Calculated properties

With DFT-PBEsol, we obtain for PbNbS3 in Pc, No. 7 a net moment of 0.00 μB per atom. With DFT (r2SCAN), we obtain for BOBr in P41 a net moment of 0.00 μB per atom. Calculations on Cs4SnSbF3 in P3m1 with rev-vdW-DF2 yield a net moment of 0.00 μB per atom. Calculations on Mn4NiSiP4 in I-42m, No. 121 with DFT (r2SCAN) yield a net moment of 0.00 μB per atom. Calculations on LiMnRuBr6 in C2, No. 5 with r²SCAN+U+rVV10 yield a net moment of 0.00 μB per atom. With r²SCAN+rVV10, we obtain for Bi2SeS2 in P-3m1, No. 164 a net moment of 0.00 μB per atom. Calculations on Na3Pb2Cl7 in C2/m, No. 12 with r²SCAN+rVV10 yield a net moment of 0.00 μB per atom. With DFT-PBE, we obtain for MgMnNi2 in Fm-3m, No. 225 a net moment of 1.13 μB per atom.